First-principles data

We ran PBE+D3(BJ) on monoclinic ScVAs2Br2 (space group Pm, #6) and found that its cell volume is 136.7 Å³, its number of atoms in the cell is 6 and its volume per atom is 22.79 Å³.
We ran PET-OMat-S (machine-learned potential) on tetragonal elemental rubidium (space group I4/mmm, #139) and found that its conventional cell volume (2 atoms) is 180.6 Å³.
We ran DFT (PBE) on orthorhombic ordered Hf0.75Zr0.25O2 (space group Cmmm, #65) and found that its unit cell volume (24 atoms) is 263.9 Å³ and its volume per atom is 10.99 Å³.
We ran LAK on cubic potassium calcium trichloride and found that its cell volume V (5 atoms) is 152.9 Å³ and its volume per atom is 30.59 Å³.
We ran r²SCAN+rVV10 on tetragonal Sc2NbSb2 (space group P4/nmm, #129) and found that its volume of the conventional unit cell is 227.4 Å³ and its number of atoms in the cell is 10.
We ran r²SCAN+D3(BJ) on orthorhombic InAl2Sb3 (space group Imm2, #44) and found that its unit-cell volume (12 atoms) is 368.9 Å³.
When monoclinic ordered Ge0.25Si0.75 (space group P2/m, #10) is calculated with r2SCAN meta-GGA, the volume of the conventional unit cell (8 atoms) is 165.6 Å³.
We ran MS-B86bl on cubic CaLaPt4 (space group F-43m, #216) and found that its unit-cell volume is 457.2 Å³ and its number of atoms in the cell is 24.
When monoclinic Li5Co2F12 (space group C2, #5) is calculated with r²SCAN+U, the cell volume V is 410.0 Å³ and the number of atoms in the cell is 38.
We ran r2SCAN meta-GGA on orthorhombic MoMnB2 (space group Pmmn, #59) and found that its unit cell volume (8 atoms) is 75.36 Å³.
We ran r²SCAN+rVV10 on CsNb6P3S6 (space group P-62m) and found that its unit-cell volume is 351.7 Å³, its number of atoms in the cell is 16 and its volume per atom is 21.98 Å³.
We ran DFT (PBEsol) on Sc2Ni3Sn2 (space group Cm) and found that its unit cell volume (Z = 2) is 229.6 Å³.
We ran GFN1-xTB (tight binding) on Sn5Ge11 (space group P3m1) and found that its unit cell volume is 427.0 Å³, its number of formula units Z is 1 and its volume per atom is 26.69 Å³.
When PtTi (space group P4/mmm) is calculated with PET-OMAD-S (machine-learned potential), the conventional cell volume is 29.95 Å³, the number of atoms in the cell is 2 and the volume per atom is 14.97 Å³.
We ran r²SCAN+SOC on monoclinic ZnGaSnBi3 (space group C2, #5) and found that its cell volume (Z = 2) is 411.8 Å³.
We ran SevenNet-0 (machine-learned potential) on Nb3Si4C7 (space group R3m) and found that its unit cell volume (hexagonal axes, 42 atoms) is 506.3 Å³.